First-principles data

HSE06 hybrid DFT predicts that amorphous Si62Y38 oxynitride with 5% N (remark: a learned potential made the glass) has a theoretical band gap including tail states of 5.300 eV.
r2SCAN meta-GGA gives amorphous silicon aluminum oxynitride (Si0.52Al0.48O1.369N0.261) (remark: a learned potential made the glass) a theoretical band gap including tail states of 3.838 eV.
r2SCAN meta-GGA gives amorphous silicon lanthanum strontium oxynitride (Si0.55La0.25Sr0.2O1.239N0.291) (remark: a learned potential made the glass) a theoretical band gap including tail states of 3.497 eV.
r2SCAN meta-GGA gives amorphous silicon aluminum oxynitride (Si0.91Al0.09O1.06N0.596) (remark: a learned potential made the glass) a theoretical band gap including tail states of 3.546 eV.
r2SCAN meta-GGA gives amorphous Si58Y29Ta13 oxynitride with 12% N (remark: a learned potential made the glass) a theoretical band gap including tail states of 3.698 eV.
HSE06 hybrid DFT predicts that a-La0.43Si0.43Y0.14O1.71 (remark: a learned potential made the glass) has a theoretical band gap including tail states of 5.659 eV.
HSE06 hybrid DFT predicts that amorphous Al57Y32Si11 oxide (remark: a learned potential made the glass) has a theoretical band gap including tail states of 5.377 eV.